compound; space group; case; method; remark; result
ruarsite (RuAsS); -; (100)-oriented surface, S termination above Ru; DFT (r2SCAN); -; work function 5.05 eV
Cs2KBO3; C2; -; DFT (r2SCAN); -; "energy above hull 18 meV/atom; cohesive energy 4.47 eV/atom; density 4.08 g/cm³"
Sc6Rh2Sn; Immm, orthorhombic; -; DFT (r2SCAN); -; states at the Fermi level 0.73 per eV per atom
LaScGa; Cmcm, orthorhombic; -; DFT (r2SCAN); -; states at the Fermi level 0.57 per eV per atom
LiNO3; R-3c, rhombohedral; p-type carriers; r2SCAN + spin-orbit coupling; -; "Seebeck coefficient at 300 K (doping 1e+18 per cm³) 853 μV/K; Seebeck coefficient at 300 K (doping 1e+19 per cm³) 655 μV/K; Seebeck coefficient at 300 K (doping 1e+20 per cm³) 457 μV/K; Seebeck coefficient at 300 K (doping 1e+21 per cm³) 258 μV/K"
Nb3Be gate on HfO2; -; -; DFT (r2SCAN); "a learned potential made the glass; this method failed a lab check: effective work function on HfO₂"; effective work function 3.663 eV
Co5Pt; Cmmm, orthorhombic; -; DFT (r2SCAN); -; "longitudinal speed of sound in a polycrystal 5.495 km/s; transverse speed of sound in a polycrystal 3.014 km/s; elastic Debye temperature 440.1 K"
Sc5Si3; P63/mcm; -; DFT (r2SCAN); -; "colour CIELAB (L*) 77; colour CIELAB (a*) -2; colour CIELAB (b*) 5; colour CIELAB (C*) 5"